Calculated properties

Calculations on Sc_{Hf}-W_{Hf} in monoclinic hafnium oxide (space group P21/c) with r²SCAN yield a binding energy (positive if they attract) (Sc_Hf(-1) + W_Hf(+2) → Sc_Hf–W_Hf(+1)) of 0.55 eV, a binding energy (positive if they attract) (Sc_Hf(-1) + W_Hf(+1) → Sc_Hf–W_Hf(0)) of 0.31 eV, a binding energy (positive if they attract) (Sc_Hf(-1) + W_Hf(0) → Sc_Hf–W_Hf(-1)) of 0.07 eV and a binding energy (positive if they attract) (Sc_Hf(-1) + W_Hf(-1) → Sc_Hf–W_Hf(-2)) of -0.13 eV.

Calculations on Te_{Si}-N_{i} in c-silicon with HSE yield a binding energy (positive if they attract) (Fermi level at the valence band's top) of 0.45 eV, a binding energy (positive if they attract) (Fermi level at mid-gap) of 1.52 eV, a binding energy (positive if they attract) (Fermi level at the conduction band's bottom) of 1.27 eV and a binding energy (positive if they attract) (between neutral defects) of 1.55 eV.

Calculations on N on O's site next to N on O's site in InGaZnO4 (space group P2/m) (an ordered alloy) with r²SCAN yield a binding energy (positive if they attract) (N_O(-1) + N_O(0) → N_O–N_O(-1)) of 0.01 eV and a binding energy (positive if they attract) (N_O(-1) + N_O(-1) → N_O–N_O(-2)) of -0.20 eV.

Calculations on N on O's site next to interstitial H in monoclinic ZrO2 (space group P21/c) with PBE0 yield a binding energy (positive if they attract) (N_O(+1) + H_i(+1) → N_O–H_i(+2)) of 0.75 eV, a binding energy (positive if they attract) (N_O(-1) + H_i(+1) → N_O–H_i(0)) of 0.79 eV and a binding energy (positive if they attract) (N_O(-1) + H_i(-1) → N_O–H_i(-2)) of -0.16 eV.

Calculations on As on C's site next to interstitial H in C (space group Fd-3m) with r²SCAN (remark: As_C–H_i(+2) is lower with its parts further apart) yield a binding energy (positive if they attract) (As_C(+1) + H_i(+1) → As_C–H_i(+2)) of -1.19 eV.

With HSE, we obtain for As on Si's site next to interstitial H in α-quartz SiO2 (space group P3221) (remark: As_Si–H_i(+2) is lower with its parts further apart) a binding energy (positive if they attract) (Fermi level at the valence band's top) of -1.41 eV.

Calculations on Sc on Ga's site next to Zn on Ga's site in wurtzite GaN (space group P63mc) with HSE yield a binding energy (positive if they attract) (Fermi level at the valence band's top) of 0.03 eV, a binding energy (positive if they attract) (Fermi level at mid-gap) of 0.03 eV, a binding energy (positive if they attract) (Fermi level at the conduction band's bottom) of 0.03 eV and a binding energy (positive if they attract) (between neutral defects) of 0.03 eV.

Calculations on Cl_{Te}-Cl_{Te} in cubic cadmium telluride with HSE yield a binding energy (positive if they attract) (Fermi level at the valence band's top) of -0.20 eV and a binding energy (positive if they attract) (Fermi level at mid-gap) of -0.20 eV.

With HSE, we obtain for Mg_{Ga}-N_{P} in zinc-blende gallium phosphide (space group F-43m) a binding energy (positive if they attract) (Mg_Ga(-1) + N_P(0) → Mg_Ga–N_P(-1)) of 0.77 eV.

Calculations on Si_{Ga}-V_{Ga} in ZB gallium arsenide with HSE (remark: v_Ga can rearrange into a lower defect) yield a binding energy (positive if they attract) (Si_Ga(+1) + v_Ga(-1) → Si_Ga–v_Ga(0)) of 0.47 eV, a binding energy (positive if they attract) (Si_Ga(+1) + v_Ga(-2) → Si_Ga–v_Ga(-1)) of 0.69 eV and a binding energy (positive if they attract) (Si_Ga(+1) + v_Ga(-3) → Si_Ga–v_Ga(-2)) of 0.90 eV.

With HSE, we obtain for Al_{Si}-Si_{C} in 4H-silicon carbide (space group P63mc) (remark: Al_Si–Si_C(+5) may not be converged) a binding energy (positive if they attract) (Al_Si(0) + Si_C(+1) + 4 h⁺ → Al_Si–Si_C(+5)) of 1.68 eV.

Calculations on F_{i}-F_{i} in cubic indium oxide with HSE (remark: F_i–F_i(+1) can rearrange into a lower defect; F_i–F_i can rearrange into a lower defect; F_i(+1) can rearrange into a lower defect; F_i can rearrange into a lower defect) yield a binding energy (positive if they attract) (F_i(0) + F_i(+1) → F_i–F_i(+1)) of 0.12 eV.